Simulation summary

r2SCAN+U with 0.7 eV on Mn gives triclinic cobalt manganese oxide (Co2Mn4O11) (P-1) (element: O, u: Mn 0.7) an energy of a vacancy of O in a face of 1.72 eV.